First-principles data

According to DFT (r2SCAN), U2TiC2 (space group C2) (remark: the magnetic order is undecided) has a largest local moment of 0.10 Bohr magnetons, a saturation magnetic polarisation J<sub>s</sub> of 0.00 T, a magnitude of the spin polarisation P at the Fermi energy of 1 % and a magnetic energy difference ΔE = E<sub>other</sub> − E<sub>FM</sub> (lowest-energy other order) of -0.1 meV per magnetic atom.

At the DFT (r2SCAN) level, LuFe4Si2 (space group Pnnm) shows a heat of formation of -0.4 eV per atom.

According to r²SCAN + SOC, GaTe (space group C2/m) has a r²SCAN energy gap with spin-orbit interaction of 0.59 eV. In the lab, GaTe (phase not stated) shows a band gap of 1.65 eV (direct).

According to r²SCAN with HSE06 band edges, a Ca substitutional on Na (Ca<sub>Na</sub>) in MgNa<sub>4</sub>TeO<sub>6</sub> (space group C2) (on the 2a site, fractional coordinates 0, 0.32, 0) (remark: further charges may be stable) has a no. of unpaired e⁻ (charge +1) of 0.00 and a no. of unpaired e⁻ (charge 0) of 1.

According to r²SCAN+rVV10 shifted to the HSE06 gap, ZnRuN<sub>5</sub>H<sub>13</sub>O<sub>2</sub>Cl<sub>4</sub> (space group Cmc2<sub>1</sub>) has a refractive index n<sub>a</sub> at 589 nm of 1.71, a n (E ∥ b, λ = 589 nm) of 1.92 and a n (E ∥ c, λ = 589 nm) of 1.87.

At the DFT (r2SCAN) level, Sn<sub>3</sub>Rh<sub>4</sub>Si (space group Pm) shows a heat of formation of -0.5 eV per atom.

At the derived from HSE06, and from the study of self-trapping (r²SCAN, with the carrier's self-interaction removed), with any spin-orbit correction level, LuSiO3 (space group P41212) shows a theoretical self-trapped electron level above the VBM (any SOC correction included in the gap) of 3.19 eV.

At the hybrid DFT (HSE06) level, Cu<sub>5</sub>Co (space group Cmmm) shows a net spin moment of 0.3 μB/atom.